Computed values

Ba6Sr8Ni (space group R-3) was studied in PBEsol, where its cell volume (hexagonal axes, 45 atoms) equals 2322 Å³.
Within r2SCAN+rVV10, monoclinic GeBr4 (space group #14) is found to have a volume of the unit cell of 668.2 Å³ and a number of atoms in the cell of 20.
orthorhombic Ag2PbSeS2 (space group #36) was studied in r2SCAN+rVV10, where its unit cell volume (Z = 4) equals 625.4 Å³ and its volume per atom equals 26.06 Å³.
L10 PtCd was studied in r2SCAN, where its volume of the unit cell (2 atoms) equals 34.03 Å³.
orthorhombic K2PtAs2 (space group #62) was studied in r2SCAN, where its volume of the unit cell (Z = 4) equals 637.8 Å³ and its volume per atom equals 31.89 Å³.
Within r2SCAN, PtS2 (space group Pnnm) is found to have a cell volume V (6 atoms) of 108.0 Å³ and a volume per atom of 18.00 Å³.
alpha-Zr was studied in revPBE, where its conventional cell volume (2 atoms) equals 47.59 Å³.
tetragonal In3N2Sb (space group #119) was studied in MACE-MPA-0 (machine-learned potential), where its cell volume (12 atoms) equals 257.1 Å³ and its volume per atom equals 21.42 Å³.